First-principles data

BaFCl (P4/nmm, No. 129), keeping the SrFCl lattice by GGA-PBEsol -> me* 0.49 m_e
B₃P₂Sb (I-4m2, No. 119) by PW91+SOC (remark: doubtful) -> me* 0.34 m_e
delafossite CuScO₂ (R-3m, No. 166) by WC -> me* 0.66 m_e
zinc-blende BP (F-43m, No. 216), +0.8% strain applied along the [001] axis by GFN1-xTB (tight binding) -> me* 0.52 m_e; vs experimental value: unstrained BP (zincblende, F-43m): electron mass = 0.67 m_e (300 K)